DFT results

| Crystal | Space group | Case | Theory | Maximum equal-time d-shell moment [Bohr magnetons] |
|---|---|---|---|---|
| tetragonal Rb3RhO4 | I4/mmm | -3% uniaxial strain along [100] | PBEsol+DMFT | 1.474 |